First-principles data

## K2CuAs (space group Cmcm)
r2SCAN+rVV10 results
average vibrational frequency of the potassium atoms: 109 cm⁻¹
average vibrational frequency of the copper atoms: 124 cm⁻¹
average vibrational frequency of the arsenic atoms: 138 cm⁻¹

## C8H6Br2Cl2CuN4 (space group P21/c)
r2SCAN+rVV10 results
average vibrational frequency of the copper atoms: 168 cm⁻¹
average vibrational frequency of the carbon atoms: 852 cm⁻¹
average vibrational frequency of the nitrogen atoms: 714 cm⁻¹
average vibrational frequency of the hydrogen atoms: 1676 cm⁻¹
average vibrational frequency of the bromine atoms: 102 cm⁻¹
average vibrational frequency of the chlorine atoms: 199 cm⁻¹

## FeB-type LaSi
r²SCAN results
average vibrational frequency of the lanthanum atoms: 102 cm⁻¹
average vibrational frequency of the silicon atoms: 232 cm⁻¹

## Cd3ZnSe4 (space group P-43m)
r2SCAN+rVV10 results
average vibrational frequency of the cadmium atoms: 101 cm⁻¹
average vibrational frequency of the zinc atoms: 140 cm⁻¹
average vibrational frequency of the selenium atoms: 152 cm⁻¹

## Nb2O3 (space group R-3)
r²SCAN results
average vibrational frequency of the niobium atoms: 249 cm⁻¹
average vibrational frequency of the oxygen atoms: 433 cm⁻¹

## NaTl3Cu4Te2O12 (space group C2/m)
r²SCAN results
average vibrational frequency of the sodium atoms: 186 cm⁻¹
average vibrational frequency of the thallium atoms: 47 cm⁻¹
average vibrational frequency of the copper atoms: 199 cm⁻¹
average vibrational frequency of the tellurium atoms: 241 cm⁻¹
average vibrational frequency of the oxygen atoms: 425 cm⁻¹

## Ba3B6O11(OH)2 (space group Pc)
r²SCAN results
average vibrational frequency of the barium atoms: 99 cm⁻¹
average vibrational frequency of the hydrogen atoms: 1726 cm⁻¹
average vibrational frequency of the boron atoms: 869 cm⁻¹
average vibrational frequency of the oxygen atoms: 532 cm⁻¹

## Sr2YMoO6 double perovskite
r2SCAN+U results
average vibrational frequency of the strontium atoms: 126 cm⁻¹
average vibrational frequency of the yttrium atoms: 205 cm⁻¹
average vibrational frequency of the molybdenum atoms: 257 cm⁻¹
average vibrational frequency of the oxygen atoms: 379 cm⁻¹

## Si2TeSe3 (space group Cm)
r2SCAN+rVV10 results
average vibrational frequency of the silicon atoms: 356 cm⁻¹
average vibrational frequency of the tellurium atoms: 99 cm⁻¹
average vibrational frequency of the selenium atoms: 138 cm⁻¹

## LaCuAl3 (space group I4mm)
r²SCAN results
average vibrational frequency of the lanthanum atoms: 112 cm⁻¹
average vibrational frequency of the copper atoms: 156 cm⁻¹
average vibrational frequency of the aluminum atoms: 247 cm⁻¹

## AgS2O7 (space group P-1)
r²SCAN results
average vibrational frequency of the silver atoms: 133 cm⁻¹
average vibrational frequency of the sulfur atoms: 644 cm⁻¹
average vibrational frequency of the oxygen atoms: 500 cm⁻¹

## MgHgSe2 (space group P3m1)
r2SCAN+rVV10 results
average vibrational frequency of the magnesium atoms: 243 cm⁻¹
average vibrational frequency of the mercury atoms: 59 cm⁻¹
average vibrational frequency of the selenium atoms: 139 cm⁻¹

## RbScS2 (space group R-3m)
r²SCAN results
average vibrational frequency of the rubidium atoms: 86 cm⁻¹
average vibrational frequency of the scandium atoms: 200 cm⁻¹
average vibrational frequency of the sulfur atoms: 224 cm⁻¹

## BaLu2O4 (space group Cmcm)
r²SCAN results
average vibrational frequency of the barium atoms: 118 cm⁻¹
average vibrational frequency of the lutetium atoms: 134 cm⁻¹
average vibrational frequency of the oxygen atoms: 375 cm⁻¹

## trirutile-type Bi2MgO6
r²SCAN results
average vibrational frequency of the bismuth atoms: 154 cm⁻¹
average vibrational frequency of the magnesium atoms: 308 cm⁻¹
average vibrational frequency of the oxygen atoms: 414 cm⁻¹

## MnP-type PdSi (space group Pnma)
r²SCAN results
average vibrational frequency of the palladium atoms: 139 cm⁻¹
average vibrational frequency of the silicon atoms: 277 cm⁻¹

## Ag6TeO6 (space group R-3)
r²SCAN results
average vibrational frequency of the silver atoms: 97 cm⁻¹
average vibrational frequency of the tellurium atoms: 232 cm⁻¹
average vibrational frequency of the oxygen atoms: 408 cm⁻¹

## EuOs2P2 (space group I4/mmm)
r²SCAN results
average vibrational frequency of the europium atoms: 83 cm⁻¹
average vibrational frequency of the osmium atoms: 139 cm⁻¹
average vibrational frequency of the phosphorus atoms: 339 cm⁻¹

## SrLa3V4O16 (space group P-4m2)
r²SCAN results
phonon band centre: 348 cm⁻¹
Debye temperature ΘD based on the mean phonon frequency ⟨ω⟩: 667 K
widest phononic band gap: 201 cm⁻¹
energy of zero-point lattice vibrations: 64.6 meV/atom
cV(298 K): 0.479 kJ/(kg K)

## In3GaO6 (space group R-3)
r²SCAN results
average vibrational frequency of the indium atoms: 176 cm⁻¹
average vibrational frequency of the gallium atoms: 232 cm⁻¹
average vibrational frequency of the oxygen atoms: 439 cm⁻¹

## SnICl (space group Pnma)
r2SCAN+rVV10 results
average vibrational frequency of the tin atoms: 77 cm⁻¹
average vibrational frequency of the iodine atoms: 73 cm⁻¹
average vibrational frequency of the chlorine atoms: 151 cm⁻¹

## Tl2SnO3 (space group Pnma)
r²SCAN results
average vibrational frequency of the thallium atoms: 62 cm⁻¹
average vibrational frequency of the tin atoms: 196 cm⁻¹
average vibrational frequency of the oxygen atoms: 385 cm⁻¹

## BaMg2Se3 (space group Immm)
r2SCAN+rVV10 results
average vibrational frequency of the barium atoms: 73 cm⁻¹
average vibrational frequency of the magnesium atoms: 228 cm⁻¹
average vibrational frequency of the selenium atoms: 125 cm⁻¹

## HgIn (space group R-3m)
r²SCAN results
average vibrational frequency of the mercury atoms: 51 cm⁻¹
average vibrational frequency of the indium atoms: 68 cm⁻¹